Simulation summary

## Pd₄Pt₂B (#70)
DFT-r2SCAN results
number of electrons in occupied 4d states per Pd atom: 9.3
Pd 4d-band center vs. E_F (occupied states): -2.63 eV
number of electrons in occupied 5d states per Pt atom: 9.0
Pt 5d-band center vs. E_F (occupied states): -2.92 eV
number of electrons in occupied 2p states per B atom: 2.3
B 2p-band center vs. E_F (occupied states): -5.39 eV

## Cr₂AlC (#166)
DFT-r2SCAN results
shortest Cr–C bond length: 1.99 Å
shortest Cr–Al bond length: 2.73 Å

## Ge3F8 (P21/c), electrons
r2SCAN with spin–orbit coupling results
thermoelectric power at 300 K and a carrier density of 1e+18 cm⁻³: -614 μV/K
thermoelectric power at 300 K and a carrier density of 1e+19 cm⁻³: -417 μV/K
thermoelectric power at 300 K and a carrier density of 1e+20 cm⁻³: -227 μV/K
thermoelectric power at 300 K and a carrier density of 1e+21 cm⁻³: -74 μV/K

## PdSc₆Se₃S₂ (#12)
DFT-r2SCAN results
density of states at the Fermi level: 0.50 per eV per atom